Simulation summary

According to r2SCAN shifted to the HSE06 gap, Zn₈Se₇S in F-43m has a direct contribution to the absorption coefficient at 589 nm of 0.00 per μm and an ideal solar cell efficiency for a 0.5 μm thick absorber with direct absorption only of 12.1 %.

According to r2SCAN shifted to the HSE06 gap, V₄SiSe₄S₄ in F-43m has a direct contribution to the absorption coefficient at 589 nm of 14 per μm and an ideal solar cell efficiency for a 0.5 μm thick absorber with direct absorption only of 29.1 %.

At the r2SCAN shifted to the HSE06 gap level, InAl₃As₄ in P-43m shows a direct contribution to the absorption coefficient at 589 nm of 0.00 per μm and an ideal solar cell efficiency for a 0.5 μm thick absorber with direct absorption only of 18.0 %.

According to r2SCAN+U shifted to the HSE06 gap, Rb₂CoPdCl₆ in R-3m has a direct contribution to the absorption coefficient at 589 nm of 0.00 per μm and an ideal solar cell efficiency for a 0.5 μm thick absorber with direct absorption only of 3.9 %.

At the r2SCAN+U shifted to the HSE06 gap level, SrCr₃Ti₄O₁₂ in Im-3 shows a direct contribution to the absorption coefficient at 589 nm of 1.8 per μm and an ideal solar cell efficiency for a 0.5 μm thick absorber with direct absorption only of 17.2 %.

At the r2SCAN shifted to the HSE06 gap with spin–orbit coupling level, BiRhTe in P2₁3 shows a direct contribution to the absorption coefficient at 589 nm of 73 per μm and an ideal solar cell efficiency for a 0.5 μm thick absorber with direct absorption only of 4.3 %.

At the r2SCAN shifted to the HSE06 gap level, ThOs₄As₁₂ in Im-3 shows a direct contribution to the absorption coefficient at 589 nm of 40 per μm and an ideal solar cell efficiency for a 0.5 μm thick absorber with direct absorption only of 16.6 %.